DFT results

PBEsol predicts that CuHf4Rh in P4/mmm (remark: without LO-TO splitting) has a maximum zone-center phonon frequency (no LO-TO splitting) of 173 cm⁻¹.

r2SCAN predicts that IrZnZr6 in R-3 has a ΔHf of -0.29 eV/atom.